Within r²SCAN+DMFT at 600 K with a fixed double counting, trigonal Hf2MoC3 (#164) is found to have a magnetic ions' share of the states at the poorer edge of the gap by DMFT, taken as 0 if there is no gap or a wide band sets it of 0.00 %. Within r²SCAN, ThCr2Si2-type SrCo2P2 (#139) is found to have a mean interband ε2 from 800 to 2500 nm of 19.